Computed values

According to DFT (PBEsol), Al<sub>2</sub>In<sub>3</sub>As<sub>5</sub> (I-4m2) has an E<sub>f</sub> of -0.28 eV atom⁻¹.
According to r²SCAN with hybrid band edges, amorphous Ti0.6Sc0.4O1.8 on InAs (remark: a learned potential made the glass; this method failed its lab check) has a conduction band offset (Ti<sub>0.6</sub>Sc<sub>0.4</sub>O<sub>1.8</sub> relative to InAs) of 2.243 eV and a valence band offset (InAs relative to Ti<sub>0.6</sub>Sc<sub>0.4</sub>O<sub>1.8</sub>) of 2.469 eV.
According to r2SCAN meta-GGA, LiYAc2S5 (Cmc21) has a ⟨V<sub>Bader</sub>⟩(Li) of 3.5 Å3, a ⟨V<sub>Bader</sub>⟩(Y) of 14.6 Å3, a ⟨V<sub>Bader</sub>⟩(Ac) of 24.0 Å3 and a ⟨V<sub>Bader</sub>⟩(S) of 30.0 Å3.
At the r²SCAN+rVV10 level, a-HZO (Zr:Hf = 85:15) (remark: a learned potential made the glass) shows a density ρ of 6.076 g cm⁻³, a tensile modulus of 148.235 GPa, an average cation coordination number of 6.535, a mean bond distance of 2.126 Å and a ΔE<sub>f</sub> of -3.678 eV atom⁻¹.